Computed values

crystal & symmetry & theory & result \\
\hline
Pt3Zn & Fmmm & SCAN+rVV10 & unit cell volume (16 atoms) 229.3 Å³ \\
Mo9O26 & P2/c & HSE06 hybrid DFT & conventional cell volume 1007 Å³; number of atoms in the cell 70 \\